Calculated properties

trigonal ordered Cd0.75Zn0.25S0.5Te0.5 in No. 156 (3 GPa) was studied in r²SCANh, where its computed direct gap E_g,dir equals 1.107 eV.

Within LDA, LiVTe2 in P63/mmc (+2% biaxial strain in the (0001) plane, other dimensions held) is found to have a computed direct gap E_g,dir of 0.503 eV.

rhombohedral ordered Cd0.2Hg0.6Zn0.2Se in No. 160 was studied in HISS+SOC, where its computed direct gap E_g,dir equals 0.495 eV.

rhombohedral ordered In0.4Al0.6As0.2P0.8 in No. 160 ((0001) biaxial strain, ε = +1.6%) was studied in HSE06, where its computed direct gap E_g,dir equals 1.853 eV, its harmonic mean of the directional hole effective masses equals 0.285 m_0, its energy relative to the unstrained structure equals 5.986 meV atom⁻¹ and its mean in-plane stress σ_∥ (positive = tensile) equals 2.554 GPa.

monoclinic Pb2SiTeSe3 in No. 11 was studied in r2SCAN, where its computed direct gap E_g,dir equals 1.304 eV.

Within HSE06, monoclinic In2SnI4 in No. 12 (1 GPa) is found to have a computed direct gap E_g,dir of 1.260 eV.

Within GW (G₀W₀@PBEsol), rhombohedral SrCaZrPbO6 in No. 146 (uniaxially strained by +0.8% along [1-100]) is found to have a computed direct gap E_g,dir of 3.697 eV.

triclinic ordered Hf0.25Zr0.75O2 in No. 1 ((001) biaxial strain, ε = +0.75%) was studied in HSE06@PBE, where its computed direct gap E_g,dir equals 6.091 eV.

Within r²SCAN0, tetragonal Li5PTe in No. 123 is found to have a computed direct gap E_g,dir of 3.303 eV.

tetragonal Sn2ZrPbO6 in No. 99 (2.5 GPa) was studied in HSE06, where its computed direct gap E_g,dir equals 3.313 eV.

Within mTASK, tetragonal YPb2TaO6 in No. 87 (6 GPa) is found to have a computed direct gap E_g,dir of 3.660 eV.

C4F6 in R-3m (at 1.5 GPa) was studied in HSE06+D3, where its computed direct gap E_g,dir equals 7.639 eV.